Calculated properties

AgCuIn2Se4 (I-4) was studied in MACE-MPA-0+D3(BJ) (machine-learned potential), where its volume of the conventional unit cell equals 416.7 Å³ and its number of formula units Z equals 2.
Within r²SCAN+rVV10, CdLi₄N₄W (I-42m) is found to have a volume of the conventional unit cell (Z = 2) of 218.6 Å³.
ordered Mg₀.₇₅Zn₀.₂₅O (P-6m2) was studied in DFT-PBEsol, where its unit cell volume equals 88.97 Å³ and its number of atoms in the cell equals 8.
Ni3Al (Pmmn) was studied in DFT (r2SCAN), where its volume of the unit cell (8 atoms) equals 87.89 Å³ and its volume per atom equals 10.99 Å³.
Within DFT (r2SCAN), AlB₂MnRu₄ (R-3m) is found to have a volume of the unit cell (hexagonal axes) of 287.5 Å³ and a number of formula units Z of 3.
Within r²SCAN+rVV10, La6Bi3AsTe2 (C2/m) is found to have a cell volume of 822.2 Å³, a number of atoms in the cell of 24 and a volume per atom of 34.26 Å³.
Within hybrid DFT (HSE06), Cl₄Cs₂Yb (I4/mmm) (remark: doubtful) is found to have a unit cell volume (Z = 2) of 520.0 Å³.
Within HISS, LiMg3W2Pd18 (I4mm) is found to have a cell volume V (48 atoms) of 720.2 Å³.
B₄DyNi₄ (P4₂/nmc) was studied in DFT-PBE, where its unit cell volume (Z = 2) equals 178.6 Å³.
alpha-silver vanadium trioxide (C2/c) was studied in r²SCAN+U, where its volume of the conventional unit cell (Z = 8) equals 578.0 Å³ and its volume per atom equals 14.45 Å³.
Within PBE+D3(BJ), ClNZn₂ (P3m1) is found to have a volume of the conventional unit cell (4 atoms) of 66.00 Å³ and a volume per atom of 16.50 Å³.
Within SevenNet-l3i5 (machine-learned potential), Al₂CoCu (P4/mmm) (remark: doubtful: it relaxed to a cell whose proportions differ from the given one's by over 8%) is found to have a cell volume of 51.20 Å³ and a number of atoms in the cell of 4.
C₈H₇BrO₂ (P-1) was studied in rVV10, where its unit cell volume (36 atoms) equals 373.7 Å³ and its volume per atom equals 10.38 Å³.
Within SOGGA, NbTi (P4/mmm) is found to have a volume of the unit cell of 33.51 Å³ and a number of atoms in the cell of 2.
Within DFT (r2SCAN), Ta2MnFeIr2Al2 (P-4m2) is found to have a conventional cell volume (Z = 1) of 112.9 Å³.
Within TPSS, GeO₈Si₂Sn (Imm2) is found to have a unit cell volume of 226.2 Å³, a number of formula units Z of 2 and a volume per atom of 9.425 Å³.
Within DFT-PBEsol, GeSe₃Sn₂ (P-3m1) is found to have a unit cell volume of 148.0 Å³, a number of formula units Z of 1 and a volume per atom of 24.66 Å³.
Within DFT-PBEsol, ordered ScZn₀.₅Cd₀.₅ (Fm-3m) is found to have a unit cell volume (16 atoms) of 314.8 Å³.
Within DFT (r2SCAN), NiS₈Ti₄ (R-3m) is found to have a conventional cell volume (hexagonal axes, Z = 3) of 719.2 Å³ and a volume per atom of 18.44 Å³.
In₃S₄ (C2/m) was studied in BEEF-vdW, where its cell volume equals 338.8 Å³ and its number of atoms in the cell equals 14.
Within DFT (r2SCAN), Hf₃KN₅Ti (R3m) is found to have a conventional cell volume (hexagonal axes, Z = 3) of 374.4 Å³ and a volume per atom of 12.48 Å³.
Within hybrid DFT (HSE06), GaSiTi (Cmcm) is found to have a cell volume V of 178.2 Å³ and a number of formula units Z of 4.
Al₂As₂Ga₂PSb (Pm) was studied in hybrid DFT (HSE06), where its conventional cell volume (8 atoms) equals 189.5 Å³.
Within DFT (r2SCAN), CoFe₅Ni₆ (Immm) is found to have a unit cell volume of 265.6 Å³ and a number of atoms in the cell of 24.
Within r²SCAN+rVV10, C₁₂H₇ClFN₃ (P-1) is found to have a cell volume of 498.2 Å³ and a number of formula units Z of 2.
Within DFT (r2SCAN), BaHfN2 (P4/nmm) is found to have a unit cell volume of 142.7 Å³ and a number of formula units Z of 2.
Within GFN1-xTB (tight binding), ordered GaP₀.₈₇₅As₀.₁₂₅ (Cm) is found to have a unit cell volume (32 atoms) of 760.9 Å³.
AuTa₄ (I4/m) was studied in vdW-DF3-opt2, where its cell volume equals 177.4 Å³ and its number of formula units Z equals 2.
Br₄Cl₂IrLi₂ (P-1) was studied in rev-vdW-DF2, where its cell volume V (Z = 1) equals 207.0 Å³ and its volume per atom equals 23.00 Å³.
Within DFT (r2SCAN), dicesium manganese tetrachloride (Cs₂MnCl₄) (I4/mmm) (remark: not the ground state) is found to have a unit-cell volume (14 atoms) of 448.5 Å³ and a volume per atom of 32.04 Å³.
Br₃La₃Sc (Pm-3m) was studied in DFT-PBE, where its unit-cell volume equals 242.1 Å³ and its number of atoms in the cell equals 7.
Within r²SCAN+rVV10, Ag₂Br₆Cs₂Sr (C2/m) is found to have a volume of the conventional unit cell of 809.6 Å³ and a number of formula units Z of 2.